First-principles data

Crystal; Theory; Remark; Result
Nb3Sn(100) (Pm-3n) deposited on MnSe(100) (Fm-3m); r2SCAN+rVV10; this method failed a lab check: work of separation; separation work 1.65 J m-2
Ca3PN(110) (Pm-3m) deposited on YScO3(001) (Pnma); r2SCAN+rVV10; -; "separation work 0.93 J m-2; minimum atom–atom distance between film and substrate 2.25 Å; dipole-induced potential shift at the interface -0.53 eV"
BP(111)B (F-43m) deposited on BN(0001) (P63/mmc); r2SCAN+rVV10; -; "separation work 0.34 J m-2; minimum atom–atom distance between film and substrate 3.00 Å; dipole-induced potential shift at the interface 0.43 eV"
P4/nmm LaOF(101) on P63/mmc InSe(0001); r2SCAN+rVV10; -; "separation work 0.378 J m-2; minimum atom–atom distance between film and substrate 3.38 Å; dipole-induced potential shift at the interface 0.147 eV"
MoTe2(0001) (P63/mmc) deposited on WS2(0001) (P63/mmc); r2SCAN+rVV10; -; "separation work 0.30 J m-2; minimum atom–atom distance between film and substrate 3.67 Å; dipole-induced potential shift at the interface -0.06 eV"
V(110)/Al2O3(100) (β-gallia structure) stack; r2SCAN+rVV10; this method failed a lab check: a work of adhesion's change between two substrates; "ideal work of separation (W_sep) 1.05 J m-2; adhesion energy W_ad (capped at twice the metal's surface energy) 1.05 J m-2; Young–Dupré contact angle 130 °"
As2S3(010) (P21/c) deposited on BaSnO3(110) (Pm-3m); r2SCAN+rVV10; -; "separation work 0.731 J m-2; minimum atom–atom distance between film and substrate 1.86 Å; dipole-induced potential shift at the interface 0.178 eV"
LaMg2(111) (Fd-3m) deposited on MoGe2(001) (Pnma); r2SCAN+rVV10; -; "separation work 2.81 J m-2; minimum atom–atom distance between film and substrate 2.72 Å; contact potential difference Φ(LaMg2) − Φ(MoGe2) -2.20 eV"
TaMoN(001) (P4/nmm) deposited on BN(0001) (P63/mmc); r2SCAN+rVV10; this method failed a lab check: work of separation; separation work 0.550 J m-2
Fm-3m Ir(100) on Fm-3m Cu(110), fit 3; r2SCAN+rVV10; -; "separation work 4.27 J m-2; minimum atom–atom distance between film and substrate 2.41 Å; contact potential difference Φ(Ir) − Φ(Cu) 1.19 eV"
Ca(001) on Sc2O3(110) (bixbyite structure); r2SCAN+rVV10; this method failed a lab check: a work of adhesion's change between two substrates; "ideal work of separation (W_sep) 1.19 J m-2; adhesion energy W_ad (capped at twice the metal's surface energy) 1.10 J m-2; Young–Dupré contact angle 0 °"
Ni3Ge(110) (Pm-3m) deposited on ErNiSb(110) (F-43m); r2SCAN+rVV10; this method failed a lab check: work of separation; separation work 3.33 J m-2